Simulation summary

When CsInSiO4 [Imm2, #44] is calculated with r2SCAN+rVV10, the total magnetic moment per formula unit is 0.00 μB. When rubidium auride [Cmcm, #63] is calculated with GGA-PBE, the net moment is 0.00 μB per formula unit. When Y3Co2 [Pnnm, #58] is calculated with GGA-PBE, the magnetic moment is 0.00 μB per formula unit. When HfSe [Pnma, #62] is calculated with r²SCAN, the net moment per formula unit is 0.00 μB. When Ni5Sb4O15 [P3c1, #158] is calculated with HSE06 (remark: the magnetic order is undecided), the net moment is 0.00 μB/formula unit. When AlGePo [R-3m] is calculated with r2SCAN+rVV10, the total magnetic moment is 0.00 μB per formula unit. We ran r²SCAN on Ta3B2C2 [P63/mmc, #194] and found that its net magnetic moment is 0.00 μB per formula unit. When VSnO4 [I41md, #109] is calculated with r2SCAN+SOC (remark: other calculations of this phase find no net moment), the total spin moment per formula unit is 1.00 μB. When Tl2Mn3Se4 [Fmmm, #69] is calculated with GGA-PBEsol (remark: not the ground state), the total magnetic moment is 9.10 μB/formula unit. We ran r2SCAN+rVV10 on thallous fluoride [P42/m, #84] and found that its magnetic moment is 0.00 μB per formula unit. We ran r²SCAN on TaW2MoB4 [Pmm2, #25] and found that its net magnetic moment is 0.00 μB per formula unit. When Cu2FeSe3 [P-6m2, #187] is calculated with GGA-PBE (remark: not the ground state), the total magnetic moment per formula unit is 3.21 μB. When trirutile Cr2WO6 is calculated with GGA-PBEsol (remark: not the ground state), the magnetic moment per formula unit is 6.00 μB. When La12BiNb3O28 [Pm, #6] is calculated with HSE06, the net moment is 0.00 μB per formula unit. When Ta3AuC2As [P21/m] is calculated with GGA-PBEsol, the magnetic moment is 0.00 μB per formula unit. When BiRuTaO7 [P1, #1] is calculated with r2SCAN+rVV10, the net magnetic moment per formula unit is 0.24 μB.